Computed values

Within DFT-PBEsol, monoclinic Pb3Sn5Ca4Eu2 [C2, monoclinic] is found to have a cell volume V (28 atoms) of 857.2 Å³ and a volume per atom of 30.62 Å³.

tetragonal Li2RbCsS2 [P4mm, tetragonal] was studied in r²SCAN+D3(BJ)-ATM, where its conventional cell volume equals 146.0 Å³ and its number of formula units Z equals 1.

Within DFT-r2SCAN, trigonal TaKO2F [P3121, trigonal] is found to have a unit cell volume of 202.1 Å³, a number of formula units Z of 3 and a volume per atom of 13.47 Å³.

Within DFT-r2SCAN, CuHgReO4 [F-43m] is found to have a cell volume of 620.2 Å³ and a number of atoms in the cell of 28.

Within DFT-PBEsol, monoclinic PbZn2SrTe4 [P2/m, monoclinic] is found to have a volume of the unit cell of 227.7 Å³ and a number of formula units Z of 1.

trigonal In3P2As [P3m1, trigonal] was studied in DFT-r2SCAN, where its volume of the conventional unit cell (6 atoms) equals 159.9 Å³.

In6Sb5N [P31m] was studied in DFT-PBEsol, where its volume of the unit cell equals 364.5 Å³ and its number of atoms in the cell equals 12.

tetragonal AlBP2 [P-4m2, tetragonal] was studied in SevenNet-0 (machine-learned potential), where its cell volume V (Z = 1) equals 63.34 Å³.

ScHfPd4Pt2 [P-4m2] was studied in MACE-MPA-0 (machine-learned potential), where its unit cell volume equals 130.2 Å³ and its number of formula units Z equals 1.

tetragonal MnZnF4 [P4/mmm, tetragonal] was studied in CHGNet 0.3.0 (machine-learned potential), where its unit cell volume equals 69.20 Å³ and its number of formula units Z equals 1.

Within DFT-HSE06, Hg2CdP2 [I212121] is found to have a cell volume V (20 atoms) of 1276 Å³.

Within DFT-r2SCAN, rhombohedral Ga3Co6Mn6Ge [R-3m, rhombohedral] is found to have a conventional cell volume (hexagonal axes) of 582.2 Å³, a number of formula units Z of 3 and a volume per atom of 12.13 Å³.

tetragonal WSrO4 was studied in r²SCAN+U, where its cell volume V equals 352.1 Å³, its number of formula units Z equals 4 and its volume per atom equals 14.67 Å³.

Within vdW-DF2, trigonal MoTaSe3Te [P3m1, trigonal] is found to have a conventional cell volume (6 atoms) of 154.6 Å³.

trigonal PtTl2F6 [P-3m1, trigonal] was studied in DFT-PBE, where its cell volume equals 162.5 Å³ and its number of atoms in the cell equals 9.

Sr3Ga3TaSi2O14 [P321] was studied in DFT (LDA), where its unit-cell volume equals 290.7 Å³ and its number of formula units Z equals 1.

Within DFT-r2SCAN, monoclinic Ti3ScN5 [Cm, monoclinic] is found to have a unit-cell volume of 196.0 Å³ and a number of atoms in the cell of 18.

tetragonal CrHoO4 [I41/amd, tetragonal] was studied in DFT-HSE06, where its volume of the conventional unit cell (Z = 4) equals 310.3 Å³.

Within DFT-PBEsol, Ta5Mo3 [Im-3m] is found to have a unit cell volume (16 atoms) of 266.3 Å³.

cubic CuV7 [Im-3m, cubic] was studied in r²SCAN-L, where its unit cell volume equals 210.0 Å³ and its number of formula units Z equals 2.

SnSi2O6 [C2/c] was studied in DFT-r2SCAN, where its volume of the conventional unit cell (36 atoms) equals 436.7 Å³.

Within PET-MAD-S 1.6+D3(BJ) (machine-learned potential), defect chalcopyrite ZnGa2S4 [I-4] is found to have a conventional cell volume (14 atoms) of 287.3 Å³ and a volume per atom of 20.52 Å³.

gamma-CuBr was studied in PBE+U, where its conventional cell volume (Z = 4) equals 202.7 Å³ and its volume per atom equals 25.34 Å³.

Within PET-OMAD-S (machine-learned potential), orthorhombic TaSrP2Br [Ima2, orthorhombic] is found to have a unit cell volume (20 atoms) of 482.7 Å³.

orthorhombic Cu3Co7 [Amm2, orthorhombic] was studied in DFT-PBEsol, where its cell volume V equals 212.9 Å³ and its number of formula units Z equals 2.

Within DFT-r2SCAN, tetragonal AgTbS2 [P-421m, tetragonal] is found to have a unit cell volume (8 atoms) of 176.1 Å³.

rhombohedral Gd3MgO [R-3m, rhombohedral] was studied in MACE-MPA-0 (machine-learned potential), where its cell volume (hexagonal axes, 15 atoms) equals 352.7 Å³.

Within PET-OMAD-S (machine-learned potential), tetragonal HgCs2GeSe4 [I-42m, tetragonal] is found to have a unit cell volume (16 atoms) of 501.6 Å³ and a volume per atom of 31.35 Å³.

hexagonal PbNiAc [P-6m2, hexagonal] was studied in DFT-r2SCAN, where its volume of the unit cell (3 atoms) equals 81.81 Å³.

rhombohedral Ga2ZnMg4 [R-3m, rhombohedral] was studied in DFT-r2SCAN, where its unit-cell volume (hexagonal axes, 21 atoms) equals 415.4 Å³.

tetragonal V5Ge2B [I4/mcm, tetragonal] was studied in DFT-r2SCAN, where its unit cell volume (Z = 4) equals 396.8 Å³.

Within DFT-r2SCAN, BiRhO4 [I41md] is found to have a unit cell volume of 295.4 Å³ and a number of atoms in the cell of 24.